First-principles data

Formula & Space group & Case & Theory & Remark & Result & experimental value \\
\hline
layered perovskite Rb$_{2}$MnF$_{4}$ & - & - & r2SCAN & - & ρ 4.05 g cm⁻³; energy above the convex hull of competing phases -5 meV per atom; E$_{coh}$ per atom 4.15 eV/atom & density = 3.987 g/cm³ (K2NiF4 type, X-ray density) \\
monoclinic Ba$_{3}$Ti$_{2}$Tc$_{2}$O$_{11}$ & #10 & - & r2SCAN+U & - & highest magnetic moment on any atom 1.13 μ_B; magnetization 0.00 T; lowest energy among non-FM spin configurations, referenced to FM -400 meV per magnetic atom & - \\
cubic Ti$_{3}$Sb & #223 & -2.4% uniaxial strain along [001] & SevenNet-0 (machine-learned potential) & - & E(ε) − E(0) 3.726 meV per atom; uniaxial normal stress (compression negative) -2.768 GPa & - \\
hexagonal MoP$_{2}$ & #187 & - & r2SCAN & - & volume 16 Å3/atom & - \\
PtAu2Zn2 & I4/mmm & no spin & r2SCAN & - & compression modulus 158 GPa & - \\
MnTcCl5 & C2/m & - & r2SCAN+U+rVV10 & - & ρ 3.37 g cm⁻³; energy above the convex hull of competing phases 41 meV per atom & - \\
γ-TiAl & #123 & - & PBEsol & - & compression modulus 121 GPa & TiAl (γ, P4/mmm): bulk modulus = 110 GPa (298 K) \\
orthorhombic Ti$_{2}$Ru$_{2}$Rh$_{4}$B & #44 & - & r2SCAN & - & ρ 9.95 g cm⁻³; energy above the convex hull of competing phases 33 meV per atom; E$_{coh}$ per atom 6.16 eV/atom; density of states at the Fermi level 0.49 per eV per atom & - \\
LiLa3As2Te3 & P63/mcm & - & PBE & - & ρ 6.59 g cm⁻³; E$_{coh}$ per atom 4.38 eV/atom; density of states at the Fermi level 0.20 per eV per atom & - \\
monoclinic K$_{2}$ZrBr$_{2}$Cl$_{4}$ & #12 & - & DD-r2SCANH with spin-orbit coupling & - & DD-r²SCANH direct–fundamental gap difference E$_{g}$,dir − E$_{g}$ 0.00 eV & - \\
TiNiSi2 & Pmn21 & (100) surface, 7.6 Å film & r2SCAN & doubtful: it includes the strain energy of another functional's geometry & E$_{surf}$ 1.5 J/m2 & - \\
3R graphite (C) & - & 2D sheet, 3 layers & LDA (VWN) & doubtful: it includes the strain energy of another functional's geometry & energy of cleavage 0.2 J/m2 & - \\
cubic Tl$_{2}$AgCuF$_{6}$ & #225 & - & HSE06 & - & calculated band-gap energy 2.1 eV & - \\
Hf$_{2}$SnN MAX phase & #194 & - & PBEsol & - & intrinsic (phonon-limited) resistivity along the easy transport direction at room temperature 11.76 micro-ohm cm; electrical resistivity anisotropy ratio (max/min) 3.12; Ziman resistivity ρ$_{e}$-ph at T = 77 K 2.29 micro-ohm cm; phonon-limited (1/ρ)(dρ/dT) at room temperature 0.39 % per K; electron momentum relaxation time at room temperature (Drude model) 10.4 fs; Drude plasma frequency ω$_{p}$ from PBEsol 5.57 eV & - \\
rhombohedral BeSnAs$_{2}$ & #160 & - & LDA & doubtful: it includes the strain energy of another functional's geometry & formation energy -0.1 eV/atom & - \\
tetragonal La$_{2}$Th & #139 & - & r2SCAN & - & volume 35 Å3/atom & - \\
trigonal La$_{2}$GdAs$_{2}$ & #164 & - & r2SCAN & - & magnetization M 0.0 μB/atom & - \\
rhombohedral CdCN$_{2}$ & #166 & - & r2SCAN+rVV10 & - & ρ 4.86 g cm⁻³; energy above the convex hull of competing phases -27 meV per atom; E$_{coh}$ per atom 4.71 eV/atom & - \\
tetragonal LiTlSb$_{2}$ & #123 & - & r2SCAN+rVV10 & - & magnetization M 0.0 μB/atom & - \\
antifluorite Na$_{2}$Te & - & - & PBEsol & - & static ε$_{r}$ 8 & - \\
YbCrTeO6 & P-421m & - & r2SCAN+U & - & highest magnetic moment on any atom 2.43 μ_B; magnetization 0.00 T & - \\
KIO3 & P-421c & - & r2SCAN & - & formation energy -1.0 eV/atom & KIO3 (P1): formation enthalpy = -121.69 kcal/mol (298 K) \\
tetragonal CrB & I41/amd & - & PET-OMAD-S (machine-learned potential) & - & C$_{44}$ 199.8 GPa; ν (Hill average) 0.206; isotropic aggregate V$_{P}$ 9.227 km/s; transverse acoustic velocity v$_{T}$ in polycrystalline form 5.613 km/s; Debye temperature from elastic wave velocities 918.1 K & - \\
KLi2Bi & Fm-3m & - & HSE06+D3 & - & magnetization M 0.0 μB/atom & - \\
CsCl-type MgY & - & +0.8% uniaxial strain along [110] & MEAM (force field) & - & lowest zone-center optical phonon frequency (negative if imaginary) 154.9 1/cm & - \\
monoclinic Sn$_{5}$S$_{2}$Br$_{6}$ & #12 & - & r2SCAN+rVV10 & - & magnetization M 0.0 μB/atom & - \\
tetragonal Hf$_{5}$Re$_{4}$Cu & #129 & - & r2SCAN & - & ρ 16.34 g cm⁻³; E$_{coh}$ per atom 6.91 eV/atom; density of states at the Fermi level 0.66 per eV per atom & - \\
trigonal Si$_{4}$CH$_{3}$Br & #143 & - & a calculation of effective masses (r2SCAN on HSE06+D3's structure, without spin-orbit coupling) & - & effective hole mass m$_{h}$* along the direction of largest mass 13.62 m_e; energy separation to the next band at the valence band maximum 0.00 eV; minimum energy separation to the next conduction band for states near the CBM 0.69 eV; smallest separation ΔE$_{min}$ to the next band for near-edge hole states 0.00 eV & - \\
cubic Pd$_{6}$AuBi & #225 & - & r2SCAN & - & ρ 13.31 g cm⁻³; energy above the convex hull of competing phases -24 meV per atom; E$_{coh}$ per atom 3.97 eV/atom; density of states at the Fermi level 0.58 per eV per atom & - \\
orthorhombic LiHCl$_{2}$ & #43 & - & r2SCAN & - & volume 20 Å3/atom & - \\
monoclinic HfTaSe$_{2}$Te$_{2}$ & #6 & 2D sheet, 2 layers & PBE+D3(BJ) & - & energy of cleavage 0.6 J/m2 & - \\
Ba2InTaO6 & Fm-3m & - & r2SCANh & - & calculated E$_{g}$ (direct) 5.74 eV; ρ 7.78 g cm⁻³ & - \\